Calculated properties

crystal	space group	case	method	remark	result
strontium niobium nitride Sr₂NbN₃	C2/c	valence-band holes	r2SCAN+SOC	-	thermopower at 300 K for a doping level of 1e+18 cm⁻³ 643 μV K⁻¹; thermopower at 300 K for a doping level of 1e+19 cm⁻³ 446 μV K⁻¹; thermopower at 300 K for a doping level of 1e+20 cm⁻³ 258 μV K⁻¹; thermopower at 300 K for a doping level of 1e+21 cm⁻³ 102 μV K⁻¹
manganese tantalum oxide Mn₃Ta₂O₈	I4₁/a	-	revPBE+D3	D3 may have made this false	Mn spin magnetic moment m_s 4.08 μ_B
cubic Ag₂O(110) contacted by bcc Ta(110)	-	-	r2SCAN+rVV10 with HSE06 band edges	this method failed a lab check: a barrier's change between two metals on one substrate	n-type barrier height 0.000628 eV; p-type barrier height 1.03 eV
Ba-Rh-Al compound BaRhAl₄	Pmma	-	DFT-r2SCAN	-	worst-axis resistivity scaling figure of merit ρ_0 × λ 29.2 ×10⁻¹⁶ Ω m²
C3H9ClSi	P21/m	+5.4% shear strain between [001] and [010]	M08-SO	-	calculated smallest valence-to-conduction band gap at the same k-point 9.103 eV
barium hafnium sulfide BaHfS₃	R-3c	-	vdW-DF-C09	-	hole effective mass m_h* harmonically averaged over directions 0.312 m_e
BaCa2AgF8	P-1	-	DFT-r2SCAN	-	square root of the a-axis mean-square displacement of Ag at 298 K 0.112 Å; rms displacement of Ag along the b axis at 298 K 0.108 Å; √⟨u_c²⟩ of Ag at 298 K 0.099 Å; square root of the a-axis mean-square displacement of Ba at 298 K 0.090 Å; rms displacement of Ba along the b axis at 298 K 0.092 Å; √⟨u_c²⟩ of Ba at 298 K 0.101 Å
CaZn₂(PO₄)₂	P-1	conduction-band electrons	r2SCAN+SOC	-	thermopower at 900 K for a doping level of 1e+18 cm⁻³ -555 μV K⁻¹; thermopower at 900 K for a doping level of 1e+19 cm⁻³ -358 μV K⁻¹; thermopower at 900 K for a doping level of 1e+20 cm⁻³ -173 μV K⁻¹
Sc-Co-Zn compound ScCoZn	P-62m	-	r2SCAN+SOC	-	spin-only magnetisation 0.07 T
Y₄C₂As	Cmcm	-	DFT-r2SCAN	-	volume scaling exponent of the magnetic moment -0.22; inverse volume compressibility 97.3 GPa
chalcopyrite ZnSiAs₂	I-42d	neutral Vac_Si center, μ_Si at the Si-rich limit	DFT-r2SCAN	-	unrelaxed defect formation energy 3.90 eV
K2Ni(CO3)2	R-3m	-	r2SCAN+U	-	energy offset ΔE to the next same-spin valence band 0.15 eV